Q: What does r2SCAN meta-GGA give for Ba2GaF8 [P-1]?
A: The abs(CQ) for Ga is 17.3 MHz and the highest NQR transition frequency for Ga is 8.93 MHz.

Q: What does r²SCAN shifted to the HSE06 gap give for LiAgSiF6 [P-31c]?
A: The direct optical absorption onset E_onset at 1 μm⁻¹ is 6.09 eV, the computed onset–gap separation (E_onset − E_gap) is 0.69 eV, the direct optical absorption onset E_onset at 10 μm⁻¹ is 9.09 eV, the absorption coefficient at 589 nm from direct transitions is 0.00 per μm and the η_max of an ideal 0.5 μm thick solar cell (direct transitions only) is 0.0 %.